DFT results

[r²SCAN+D3(BJ)] InSbSTe2 (C2/m): average distance between S and its 6 nearest neighbours = 2.920 Å
[r²SCAN+rVV10] MnScSe₃Tl (Cmcm): energy above the convex hull = 30 meV/atom, energy of cohesion = 4.27 eV atom⁻¹, D_calc = 6.05 g/cc, formation energy per atom including spin-orbit coupling = -1.224 eV atom⁻¹
[r²SCAN] InPd₃ (Pm-3m): (1/ρ)(dρ/dT) at room temperature = 0.35 % per K, resistivity ρ at T = 77 K = 1.9 μΩ·cm, lowest 8 nm nanowire resistivity among the three axes at room temperature = 24 μΩ·cm, 300 K current-weighted mean free path of conduction electrons = 13 nm, Drude lifetime τD at room temperature = 17 fs, κel at room temperature from the Wiedemann–Franz relation = 74 W/m-K
[HISS] ZrSi2-type Ge₂Hf, +1.5% (001) biaxial strain: theoretical E_gap = 0.00 eV; vs expt.: unstrained Ge2Hf (Cmcm): band gap 0 eV (a metal, no gap)
[r²SCAN+rVV10] amorphous Al62Ba20Si18 oxynitride with 34% N (remark: a learned potential made the glass): material density = 3.74 g/cc
[HSE03] WMo3Se3Te5 (P3m1), +1.5% biaxial strain in the (0001) plane: theoretical E_gap = 0.23 eV
[r²SCAN] Ca2CdSe2F2 (P-4m2): lowest optical phonon frequency at Γ (imaginary shown as negative) = 60.63 cm⁻¹, average high-frequency dielectric constant = 4.679, polarization-averaged long-wavelength refractive index = 2.163
[r²SCAN+rVV10] a-S-Te-Ge (33 at.% Te and 17 at.% Ge, balance S) (remark: a learned potential made the glass): material density = 3.85 g/cc